| Formula | Space group | Method | Cell volume V [Å³] | Number of atoms in the cell | Volume per atom [Å³] |
|---|---|---|---|---|---|
| In2AlN3 | P3m1 | r2SCAN | 166.1 | 12 | 13.84 |